{"formula": "Nb2InC", "sg": "#160", "xc": "DFT-r2SCAN", "⟨V_Bader⟩(Nb) [Å³]": 14.6, "⟨V_Bader⟩(In) [Å³]": 22.7, "⟨V_Bader⟩(C) [Å³]": 11.2}
{"formula": "Ge8Sb56S36 glass", "xc": "r²SCAN+rVV10", "remark": "a learned potential made the glass; its conductivities tend to be high", "glass-limit thermal conductivity at 300 K from Cahill's formula [W/(m K)]": 0.33, "high-temperature minimum thermal conductivity (Cahill model) [W/(m K)]": 0.34, "longitudinal sound speed cL [km s⁻¹]": 2.67, "shear wave velocity [km s⁻¹]": 1.51}